DFT results

intermetallic Ir5Ni (Cmmm)
functional: DFT-r2SCAN
cell volume: 165.5 Å³
number of atoms in the cell: 12
volume per atom: 13.79 Å³

GeInS4Y (P21)
functional: r²SCAN+rVV10
cell volume (Z = 2): 342.2 Å³

HfTi2NbO8 (C222)
functional: SevenNet-0 (machine-learned potential)
cell volume (24 atoms): 309.4 Å³

W2SiO6 (Cm)
functional: DFT-r2SCAN
cell volume (108 atoms): 1326 Å³

thallium calcium bromide TlCaBr3 (Pnma)
functional: r²SCAN+rVV10
cell volume (Z = 4): 628.2 Å³

intermetallic SrPdSn4 (Cmcm)
functional: DFT-r2SCAN
cell volume (Z = 4): 622.1 Å³

N2NaO6Rb (Pc)
functional: DFT-r2SCAN
cell volume (40 atoms): 598.8 Å³

Ba3ZnO4 (Pnma)
functional: r²SCAN+rVV10
cell volume (Z = 4): 558.7 Å³

Ga6PNSb4 (C222)
functional: MACE-MPA-0 (machine-learned potential)
cell volume (Z = 2): 589.8 Å³

intermetallic Y3NiRh2 (P4/mmm)
functional: DFT-r2SCAN
cell volume (Z = 1): 118.1 Å³

double perovskite MnNiO6Tl2
functional: DFT-HSE06
cell volume: 217.2 Å³
number of atoms in the cell: 20

C15H24Cl2FeN24O8 (R3)
functional: r²SCAN+rVV10
cell volume (hexagonal axes): 2120 Å³
number of formula units Z: 3
volume per atom: 9.550 Å³

intermetallic Mn2CoRh (Imm2)
functional: DFT-r2SCAN
cell volume: 105.6 Å³
number of formula units Z: 2
volume per atom: 13.20 Å³

zinc beryllium sulfide ZnBeS2 (I-42d)
functional: DFT-HSE06
cell volume: 270.1 Å³
number of formula units Z: 4

hafnium zirconium tin oxide Hf2ZrSnO8 (P1)
functional: PET-OMat-S (machine-learned potential)
cell volume (Z = 1): 143.5 Å³

defect chalcopyrite Ga2HgSe4
functional: r²SCAN+rVV10
cell volume: 357.1 Å³
number of atoms in the cell: 14
volume per atom: 25.51 Å³